Simulation summary

rhombohedral In3Al2P2As3 (R3m, No. 160), -1% biaxial strain in the (0001) plane by HSE06 -> calculated band gap Eg 1.24 eV